Sr2RhIrGa4 (space group Amm2, No. 38) | r2SCAN meta-GGA | electric field gradient Vzz at Rh: 6.78 ×10²¹ V/m² | EFG asymmetry parameter η at the Rh site: 0.03
Ti2AlB6 (space group P6/mmm) | r2SCAN meta-GGA | electric field gradient Vzz at Ti: 1.87 ×10²¹ V/m² | EFG asymmetry parameter η at the Ti site: 0.00 | magnitude of the Ti quadrupole coupling constant: 11.2 MHz | highest zero-field quadrupole resonance frequency of the Ti nuclei: 2.40 MHz | electric field gradient Vzz at Al: 0.69 ×10²¹ V/m² | EFG asymmetry parameter η at the Al site: 0.00